Formula & Space group & Method & Remark & Result \\
\hline
Sc$_{3}$Sb & Pmmn, No. 59 & r2SCAN & - & magnetic moment 0.00 μB/formula unit \\
V$_{2}$B$_{2}$O$_{5}$ & P2$_{1}$/c, No. 14 & r²SCAN+U & - & total spin moment per formula unit 0.00 μB \\
NaBeF$_{3}$ & P2$_{1}$/c, No. 14 & r²SCAN+rVV10 & - & net moment 0.00 μB/formula unit \\
cementite (Fe$_{3}$C) & Pnma, No. 62 & vdW-DF-cx & - & total magnetic moment 5.23 μB per formula unit \\
ErPdAsP & P4/nmm & EV93 & another spin order may be lower & total spin moment 2.40 μB/formula unit \\
ZnZrN$_{2}$ & R$\bar{3}$m, No. 166 & r2SCAN & - & net moment 0.00 μB/formula unit \\
Heusler Co$_{2}$MnGa & - & r2SCAN & - & net moment 4.4 μB per formula unit \\
Cs3Ag2NiCl9 & P-3m1 & r²SCAN+U+rVV10 & - & magnetic moment per formula unit 0.00 μB \\
BeTe & F$\bar{4}$3m, No. 216 & HSE06+D3 & - & magnetic moment 0.00 μB per formula unit \\
K5IO6 & Cm & PBE & - & total magnetic moment 0.00 μB per formula unit \\
elpasolite Rb$_{2}$NaGaF$_{6}$ & - & HSE06 & - & total spin moment 0.00 μB/formula unit \\
beta-NiMn & - & r2SCAN & - & magnetic moment 4.72 μB per formula unit \\
SrRuS$_{3}$ & Imma, No. 74 & PBEsol & another spin order may be lower & net moment per formula unit 1.59 μB \\
MnGeO$_{4}$ & Pmn2$_{1}$, No. 31 & HSEsol & - & magnetic moment per formula unit 0.00 μB \\
NaLiS & P4/nmm, No. 129 & HSE06+D3 & - & magnetic moment 0.00 μB/formula unit \\
VWN3 & C2/c & r2SCAN & the magnetic order is undecided & total spin moment per formula unit 0.41 μB \\